Gd4O4Se3 in Amm2 | HSE06 with independent particles, at long wavelengths | long-wavelength birefringence in the independent-particle approximation with HSE06 bands: 1.091 | n(0) (HSE06, IPA): 2.64